Calculated properties

When trigonal K₃CaMn₂Cl₉ (#164) is calculated with r2SCAN+U+rVV10, the energy above the convex hull is 43 meV atom⁻¹ and the density is 2.45 g cm⁻³.

We ran HSEsol on Mg2Cd2CoCu3 (P4mm) (1 + 1 superlattice) and found that its total magnetic moment per atom is 0.2 Bohr magnetons per atom.

When rhombohedral K₂TlCrI₆ (#148) is calculated with r2SCAN+U+rVV10, the ⟨V_Bader⟩(K) is 24.5 Å^3, the ⟨V_Bader⟩(Tl) is 31.8 Å^3, the ⟨V_Bader⟩(Cr) is 11.9 Å^3 and the ⟨V_Bader⟩(I) is 51.3 Å^3.

When rhombohedral Pd₁₂Cu₆Sb (#148) is calculated with DFT-r2SCAN, the ρλ product along the least favorable axis is 16.3 ×10⁻¹⁶ Ω m².

When zinc-blende GaN (F-43m) is calculated with PBEsol, with HSE06's band energies, the ambipolar carrier mobility is 187 cm² V⁻¹ s⁻¹.

We ran r2SCAN+rVV10 on Fd-3m YIr2(100) on Fm-3m RbI(100) and found that its minimum interfacial distance is 3.08 Å and its interface dipole Δ is 0.64 eV.

When Y3InO (C2/c) is calculated with DFT-r2SCAN, the interband imaginary permittivity ε″ at 0.5 eV is 44, the interband imaginary permittivity ε″ at 0.75 eV is 32, the interband imaginary permittivity ε″ at 1 eV is 28, the interband imaginary permittivity ε″ at 1.25 eV is 17, the interband imaginary permittivity ε″ at 1.5 eV is 17 and the interband imaginary permittivity ε″ at 2 eV is 13.

When Fm-3m Ag(100) on R-3 Ba2BiSbO6(11-20) is calculated with r2SCAN+rVV10 with HSE06 band edges (remark: this method failed a lab check: a barrier's change between two metals on one substrate), the n-SBH is 1.38 eV and the p-SBH is 1.32 eV.

We ran HSE06 with spin–orbit coupling on orthorhombic Ba₂BiSbS₅ (#36) and found that its Seebeck coefficient α at 300 K without doping is -6 μV K⁻¹, its Seebeck coefficient α at 600 K without doping is 22 μV K⁻¹ and its Seebeck coefficient α at 900 K without doping is 31 μV K⁻¹.

When the (001) surface of SrLaSiO3N (Pnma) is calculated with DFT-r2SCAN, the surface energy σ is 0.8 J/m^2.

We ran r2SCAN+U on KV(HPO3)2 (Cmc21) and found that its ∂E_g/∂p is -11.2 meV/GPa, its theoretical derivative of the band gap with respect to ln V is 0.47 eV, its theoretical logarithmic volume derivative of the minimum direct bandgap is 0.47 eV, its log-log slope of magnetic moment versus volume is 0.04 and its bulk modulus under hydrostatic loading is 42.1 GPa.

When trigonal VSnPt₂S₈ (#156) is calculated with DFT (LDA), the theoretical electronic band gap is 0.0 eV.